Computed values

According to the study of a defect in DD-RSH-CAM (with r²SCAN's lattice and size correction), S vacancy in Li4CdIn2GeTe2S6 [P2] has a depth of the defect donor level below the conduction band edge (DD-RSH-CAM functional) of 1.66 eV and a deepest defect level from the nearest band edge (DD-RSH-CAM) of 1.17 eV.

At the the study of a defect in DD-RSH-CAM (with r²SCAN's lattice and size correction) level, a gallium substitutional on silicon in keatite silicon(IV) oxide shows a depth of the defect donor level below the conduction band edge (DD-RSH-CAM functional) of 8.40 eV, a defect acceptor ionization energy E_A − E_V from DD-RSH-CAM of 3.96 eV and a deepest defect level from the nearest band edge (DD-RSH-CAM) of 3.96 eV.